{"formula": "trigonal Hf2TiCN2", "sg": "#156", "xc": "GGA-PBE", "conventional cell volume [Å³]": 68.04, "number of formula units Z": 1}
{"formula": "orthorhombic intermetallic ThIn", "sg": "#63", "xc": "GGA-PBEsol", "conventional cell volume [Å³]": 438.9, "number of atoms in the cell": 16, "volume per atom [Å³]": 27.43}
{"formula": "cubic intermetallic Na5Li3", "sg": "#229", "xc": "AM05", "conventional cell volume (16 atoms) [Å³]": 488.7, "volume per atom [Å³]": 30.55}
{"formula": "orthorhombic PbO (lead(II) oxide)", "sg": "#57", "xc": "HSE", "conventional cell volume [Å³]": 173.9, "number of formula units Z": 4, "volume per atom [Å³]": 21.74}
{"formula": "cubic FeO (iron(II) oxide)", "sg": "#225", "xc": "vdW-DF-cx", "conventional cell volume (Z = 4) [Å³]": 75.12}
{"formula": "hexagonal BaSrTi2O6 (BST50)", "sg": "#194", "xc": "r2SCAN+rVV10", "conventional cell volume (20 atoms) [Å³]": 259.6}
{"formula": "tetragonal intermetallic YAgSn2", "sg": "#123", "xc": "r²SCAN", "conventional cell volume [Å³]": 93.92, "number of formula units Z": 1}
{"formula": "cubic intermetallic Co7Pt", "sg": "#225", "xc": "r²SCAN", "conventional cell volume (32 atoms) [Å³]": 370.2}
{"formula": "tetragonal Ag16Cu8P7NS32", "sg": "#82", "xc": "r2SCANh", "conventional cell volume [Å³]": 2522, "number of atoms in the cell": 128}
{"formula": "CaCuIn5", "sg": "P4/mmm", "xc": "r2SCAN+SOC", "conventional cell volume [Å³]": 165.0, "number of atoms in the cell": 7}
{"formula": "cubic MnSe2 (manganese diselenide)", "sg": "#205", "xc": "MACE-MPA-0 (machine-learned potential)", "conventional cell volume [Å³]": 227.1, "number of formula units Z": 4}
{"formula": "hexagonal intermetallic TbNiIn", "sg": "#189", "xc": "r²SCAN", "conventional cell volume (9 atoms) [Å³]": 180.0, "volume per atom [Å³]": 20.00}
{"formula": "monoclinic C2SiGe5", "sg": "#6", "xc": "GGA-PBEsol", "conventional cell volume (8 atoms) [Å³]": 132.1}
{"formula": "monoclinic SrOsO5 (strontium osmium oxide)", "sg": "#9", "xc": "r²SCAN", "conventional cell volume [Å³]": 404.0, "number of formula units Z": 4, "volume per atom [Å³]": 14.43}
{"formula": "orthorhombic Y5AsS4", "sg": "#71", "xc": "r²SCAN", "conventional cell volume (Z = 2) [Å³]": 436.6}
{"formula": "orthorhombic ScAl4N5 (scandium aluminum nitride)", "sg": "#44", "xc": "r²SCAN", "conventional cell volume [Å³]": 223.1, "number of atoms in the cell": 20, "volume per atom [Å³]": 11.16}
{"formula": "orthorhombic intermetallic Ir3Rh2Cu2", "sg": "#44", "xc": "r2SCAN+D3(BJ)", "conventional cell volume [Å³]": 185.1, "number of formula units Z": 2}
{"formula": "K3AuC4N4", "sg": "R3c", "xc": "vdW-DF3-opt2", "conventional cell volume (hexagonal axes, Z = 6) [Å³]": 1391, "volume per atom [Å³]": 19.31}
{"formula": "tetragonal ZrVGe (zirconium vanadium germanide)", "sg": "#129", "xc": "r²SCAN", "conventional cell volume (6 atoms) [Å³]": 101.1}
{"formula": "monoclinic Na6Mn2C2AsPO14", "sg": "#6", "xc": "r²SCAN", "conventional cell volume [Å³]": 313.1, "number of formula units Z": 1, "volume per atom [Å³]": 12.04}
{"formula": "Hf", "sg": "Pm-3n", "xc": "r²SCAN", "conventional cell volume (8 atoms) [Å³]": 178.6, "volume per atom [Å³]": 22.32}
{"formula": "monoclinic MgZn3Hg2Te2Se4", "sg": "#8", "xc": "GGA-PBEsol", "conventional cell volume [Å³]": 647.1, "number of formula units Z": 2, "volume per atom [Å³]": 26.96}
{"formula": "Zr2Sn", "sg": "I4/mcm", "xc": "TM", "conventional cell volume (Z = 4) [Å³]": 269.9}
{"formula": "rock-salt SnTe", "sg": "Fm-3m", "xc": "PET-OMAD-S (machine-learned potential)", "conventional cell volume [Å³]": 247.8, "number of atoms in the cell": 8}